Simulation summary

Q: What does PBEsol give for Y2Sc2AlInN6 [Cm]?
A: The volume of the unit cell is 288.9 Å³ and the number of formula units Z is 2.

Task: estimate the Stillinger-Weber (force field) result for Zn2STe [R3m].
Answer: cell volume (hexagonal axes, 24 atoms) 578.9 Å³